Calculated properties

CaIn2F8 [C2/m], Zr on In's site; r2SCAN with HSE06 band edges (remark: further charges may be stable); transition level above valence band (+1/0): 5.50 eV; transition level below conduction band (+1/0): 1.40 eV
B1 MgO, O_{i}; DFT-HSE06; transition level above valence band (+1/0): 0.50 eV; transition level below conduction band (+1/0): 6.04 eV; transition level above valence band (0/-2): 5.00 eV; transition level below conduction band (0/-2): 1.54 eV